| formula | space group | case | theory | remark | result |
|---|---|---|---|---|---|
| monoclinic Ga<sub>4</sub>SiO<sub>8</sub> | C2/m | Ga<sub>Si</sub> | DFT-HSE06 | further charges may be stable | acceptor level (-1/0) above E<sub>v</sub> 0.77 eV; acceptor level (-1/0) below E<sub>c</sub> 3.83 eV |
| monoclinic hafnium oxide | - | Y<sub>Hf</sub>-Li<sub>i</sub> associate | DFT-r2SCAN | some electrons of Y_Hf–Li_i(-2) may be the host's own | transition level (-2/0) above E<sub>v</sub> 4.79 eV |
| AgIn2PSe2 | I-4m2 | Sr on Ag's site | r2SCAN+rVV10 with HSE06 band edges | - | donor level (0/+1) above E<sub>v</sub> 0.85 eV; donor level (0/+1) below E<sub>c</sub> 0.01 eV |
| amorphous La2Si2O7 | - | Al on La's site, mean over sites | DFT-HSE06 | this method failed its lab check; a learned potential made the glass; the carrier often lies away from the defect | acceptor level (-1/0) above E<sub>v</sub> 5.24 eV; acceptor level (-1/0) below E<sub>c</sub> 0.59 eV |
| cubic ordered Mg<sub>0.25</sub>Cd<sub>0.75</sub>O | P-43m | F<sub>O</sub> | r2SCAN with HSE06 band edges | - | donor level (0/+1) above E<sub>v</sub> 1.80 eV; donor level (0/+1) below E<sub>c</sub> 0.03 eV |
| cubic RbPaS<sub>3</sub> | Pm-3m | H<sub>i</sub> | r2SCAN+rVV10 with HSE06 band edges | - | donor level (0/+1) above E<sub>v</sub> 1.61 eV; donor level (0/+1) below E<sub>c</sub> 0.51 eV; acceptor level (-1/0) above E<sub>v</sub> 1.64 eV; acceptor level (-1/0) below E<sub>c</sub> 0.49 eV |
| triclinic aluminum vanadate | P-1 | Er<sub>V</sub>, 2i site at (0.2, 0.1, 0.84) | r2SCAN with HSE06 band edges | 4f levels left out | double acceptor level (-2/-1) above E<sub>v</sub> 2.71 eV; double acceptor level (-2/-1) below E<sub>c</sub> 2.01 eV |
| stannite Cu2CdGeSe4 | I-42m | Mg on Cu's site | DFT-HSE06 | further charges may be stable | donor level (0/+1) above E<sub>v</sub> 0.85 eV; donor level (0/+1) below E<sub>c</sub> 0.00 eV |
| M-type holmium tantalate | - | W<sub>Ta</sub> | DFT-HSE06 | further charges may be stable; 4f levels left out | donor level (0/+1) above E<sub>v</sub> 3.71 eV; donor level (0/+1) below E<sub>c</sub> 2.00 eV; acceptor level (-1/0) above E<sub>v</sub> 4.52 eV; acceptor level (-1/0) below E<sub>c</sub> 1.20 eV; transition level (-3/-1) above E<sub>v</sub> 5.51 eV; transition level (-3/-1) below E<sub>c</sub> 0.21 eV |
| monoclinic Fr<sub>2</sub>ZrW<sub>3</sub>O<sub>12</sub> | C2 | Al<sub>Zr</sub> | DFT-HSE06 | - | double donor level (+1/+2) above E<sub>v</sub> 1.41 eV; double donor level (+1/+2) below E<sub>c</sub> 2.98 eV; transition level (-1/+1) above E<sub>v</sub> 1.45 eV; transition level (-1/+1) below E<sub>c</sub> 2.94 eV |
| anhydrite (CaSO4) | Cmcm | N on O's site, site 8g at 0.17 0.51 0.25 | r2SCAN with HSE06 band edges | further charges may be stable | acceptor level (-1/0) above E<sub>v</sub> 3.08 eV; acceptor level (-1/0) below E<sub>c</sub> 5.02 eV |
| 4H-silicon carbide | - | O<sub>C</sub>-Ti<sub>Si</sub> associate | DFT-r2SCAN | - | double donor level (+1/+2) above E<sub>v</sub> 1.36 eV; donor level (0/+1) above E<sub>v</sub> 1.68 eV; acceptor level (-1/0) above E<sub>v</sub> 2.33 eV |